r²SCAN shifted to the HSE06 gap gives ReBaO4 [I41/a] a refractive index at 589 nm (E ⊥ c) of 2.24 and a nc(589 nm) of 1.90.
r²SCAN shifted to the HSE06 gap gives CrHoO4Br [C2/m] an index of refraction for b-polarized light (589 nm) of 2.33, a n (λ = 589 nm, E at 3° to c) of 2.40 and a refractive index (589 nm, nearly ⊥ bc plane) of 2.57.
r²SCAN shifted to the HSE06 gap gives AuAsF7 [Imma] a refractive index n along [100] at λ = 589 nm of 1.92, an index of refraction for b-polarized light (589 nm) of 1.50 and a nc(589 nm) of 1.52.
r²SCAN shifted to the HSE06 gap with spin–orbit coupling predicts that KPbBr3 [R3c] has a refractive index at 589 nm (E ⊥ c) of 2.27 and a nc(589 nm) of 2.23.
r²SCAN+rVV10 shifted to the HSE06 gap predicts that YLiRbCl5 [C2/c] has a n (λ = 589 nm, E at 4° to c) of 1.65, a refractive index (589 nm, nearly ⊥ bc plane) of 1.66 and an index of refraction for b-polarized light (589 nm) of 1.67.
r²SCAN+rVV10 shifted to the HSE06 gap predicts that MgSe2 [P63/mmc] has a refractive index at 589 nm (E ⊥ c) of 2.23 and a nc(589 nm) of 3.72.
r²SCAN+rVV10 shifted to the HSE06 gap gives C5H6N3Br [P-1] a refractive index at 589 nm in a direction 29° from the a axis of 1.54, a n (λ = 589 nm, E at 40° to c) of 1.83 and a real part of the refractive index at 589 nm with the electric field 17° off the b axis of 2.08.
r²SCAN shifted to the HSE06 gap gives Sr2IrNbO6 [P21/m] an index of refraction for b-polarized light (589 nm) of 2.59, a refractive index at 589 nm in a direction 43° from the a axis of 2.76 and a n (λ = 589 nm, E at 43° to c) of 2.88.
r²SCAN shifted to the HSE06 gap gives SnCs [I41/acd] a refractive index at 589 nm (E ⊥ c) of 3.94 and a nc(589 nm) of 3.88.
r²SCAN+rVV10 shifted to the HSE06 gap gives In6Nb2Cs13As10 [P-1] a n (λ = 589 nm, E at 38° to c) of 2.95, a real part of the refractive index at 589 nm with the electric field 53° off the b axis of 3.15 and a refractive index at 589 nm in a direction 41° from the a axis of 3.74.
r²SCAN shifted to the HSE06 gap with spin–orbit coupling predicts that AgLa5Te8 [I-4] has a refractive index at 589 nm (E ⊥ c) of 4.25 and a nc(589 nm) of 4.04.
r²SCAN shifted to the HSE06 gap gives RhCa2Rb3O6 [C2/m] a refractive index at 589 nm in a direction 35° from the a axis of 0.05, a real part of the refractive index at 589 nm with the electric field 34° off the b axis of 1.24 and a n (λ = 589 nm, E at 32° to c) of 1.84.
r²SCAN+rVV10 shifted to the HSE06 gap gives Bi2Sr2Te5 [P-3m1] a refractive index at 589 nm (E ⊥ c) of 4.73 and a nc(589 nm) of 4.17.
r²SCAN shifted to the HSE06 gap predicts that NaHg(SO4)F [C2/c] has a refractive index at 589 nm in a direction 7° from the a axis of 1.64, an index of refraction for b-polarized light (589 nm) of 1.70 and a refractive index at 589 nm for light polarized nearly perpendicular to the ab plane of 1.72.
r²SCAN+U shifted to the HSE06 gap gives NaFe2F6 [P42nm] a refractive index at 589 nm (E ⊥ c) of 1.55 and a nc(589 nm) of 1.57.
r²SCAN+U shifted to the HSE06 gap predicts that V2MgO4 [P-1] has a refractive index at 589 nm for light polarized nearly perpendicular to the ab plane of 1.93, a refractive index at 589 nm in a direction 28° from the a axis of 2.11 and a real part of the refractive index at 589 nm with the electric field 27° off the b axis of 2.40.